Computed values

rev-vdW-DF2 run on FeNbS4 [P-6m2] finished: unit cell volume (6 atoms) = 105.5 Å³, volume per atom = 17.58 Å³
r2SCAN run on Ho5Co4Si14 [P21/c, no. 14] finished: unit cell volume = 732.3 Å³, number of atoms in the cell = 46
r2SCAN run on ZrSnO4 [C2, no. 5] finished: unit cell volume (Z = 4) = 593.5 Å³
r2SCAN run on ordered Y2AgIn0.5Ga0.5 [R-3m, no. 166] finished: unit cell volume (hexagonal axes, 24 atoms) = 585.4 Å³
r2SCAN+rVV10 run on PdNiGe [P4/nmm, no. 129] finished: unit cell volume = 80.05 Å³, number of formula units Z = 2, volume per atom = 13.34 Å³
rev-vdW-DF2 run on In2Ga2SSe3 [Pm] finished: unit cell volume (8 atoms) = 211.9 Å³
AM05 run on ordered Hf0.5Zr0.5W2 [F-43m, no. 216] finished: unit cell volume (24 atoms) = 431.1 Å³
r2SCAN run on MgZn5Se4Te2 [P3m1, no. 156] finished: unit cell volume (12 atoms) = 303.8 Å³
PBE+D3 run on tin ditelluride (SnTe2) [I-42d, no. 122] finished: unit cell volume (12 atoms) = 454.7 Å³, volume per atom = 37.90 Å³
MACE-MPA-0 (machine-learned potential) run on hafnium germanate (HfGeO4) [P-421m, no. 113] finished: unit cell volume = 133.5 Å³, number of formula units Z = 2
vdW-DF2 run on vysotskite (palladium sulfide) finished: unit cell volume (16 atoms) = 312.6 Å³
LDA run on Fe5Ge [P-3m1, no. 164] finished: unit cell volume (6 atoms) = 64.46 Å³, volume per atom = 10.74 Å³
PBEsol run on ordered In0.2Ga0.4Al0.4N [Cm, no. 8] finished: unit cell volume = 234.2 Å³, number of atoms in the cell = 20
PBE run on Sm2RuAl3 [R-3m, no. 166] finished: unit cell volume (hexagonal axes) = 358.9 Å³, number of formula units Z = 3
r2SCAN run on Bi2CdO4 [P42/mbc, no. 135] finished: unit cell volume (28 atoms) = 517.4 Å³, volume per atom = 18.48 Å³
MACE-MPA-0 (machine-learned potential) run on K2BiAsSnS6 [P3] finished: unit cell volume (11 atoms) = 305.3 Å³
MEAM (force field) run on Rh [Fm-3m] finished: unit cell volume = 54.87 Å³, number of atoms in the cell = 4
PET-OMAD-S (machine-learned potential) run on Hf4TiTa5Si6 [P3, no. 143] finished: unit cell volume (Z = 1) = 263.7 Å³
PBEsol run on Sc3Ni2Zn [P4/mmm, no. 123] finished: unit cell volume = 96.76 Å³, number of atoms in the cell = 6
r2SCAN+U run on LiFeCr4O8 [F-43m, no. 216] finished: unit cell volume (56 atoms) = 569.5 Å³
HSE06 run on fergusonite lanthanum niobate finished: unit cell volume (Z = 4) = 334.6 Å³
r2SCAN run on Sc4Ir7Ge6 [Im-3m, no. 229] finished: unit cell volume = 540.6 Å³, number of atoms in the cell = 34
BEEF-vdW run on ZnGaSnAs3 [Imm2] finished: unit cell volume (Z = 2) = 312.9 Å³, volume per atom = 26.07 Å³
LDA run on Ni3HgC [Pm-3m, no. 221] finished: unit cell volume = 54.40 Å³, number of formula units Z = 1
r2SCAN run on cesium zinc phosphate (CsZnPO4) [Pna21, no. 33] finished: unit cell volume = 470.4 Å³, number of formula units Z = 4, volume per atom = 16.80 Å³
r2SCAN+rVV10 run on Mg(BF4)2 [P-3m1] finished: unit cell volume = 110.6 Å³, number of formula units Z = 1, volume per atom = 10.05 Å³
MEAM (force field) run on Mg5Y [Cmmm, no. 65] finished: unit cell volume (Z = 2) = 289.3 Å³
SevenNet-0 (machine-learned potential) run on Zr2NbO6 [P-3m1, no. 164] finished: unit cell volume (Z = 1) = 99.82 Å³, volume per atom = 11.09 Å³
r2SCAN+U run on NaV2O4 [P21/m, no. 11] finished: unit cell volume (Z = 2) = 166.6 Å³
r2SCAN+rVV10 run on Sr3Cl2F4 [P4/nmm, no. 129] finished: unit cell volume = 328.9 Å³, number of atoms in the cell = 18
PET-MAD-S 1.6 (machine-learned potential) run on 2H-CuGaO2 [P63/mmc] finished: unit cell volume = 87.21 Å³, number of atoms in the cell = 8
MACE-MPA-0 (machine-learned potential) run on Sr3Hf2TaO9 [P4/mmm, no. 123] finished: unit cell volume (Z = 1) = 209.0 Å³, volume per atom = 13.93 Å³